glassy Hf33.33O66.67, substitutional niobium impurity at the hafnium site (NbHf) by HSE06 (remark: this method missed its lab check; a learned potential made the glass) => standard deviation over sites of the vertical charge transition level above the VBM, charge +1 to 0 0.25 eV, standard deviation over sites of the vertical charge transition level above the VBM, charge 0 to +1 0.17 eV, standard deviation over sites of the vertical charge transition level above the VBM, charge 0 to -1 0.15 eV, standard deviation over sites of the vertical charge transition level above the VBM, charge -1 to 0 0.15 eV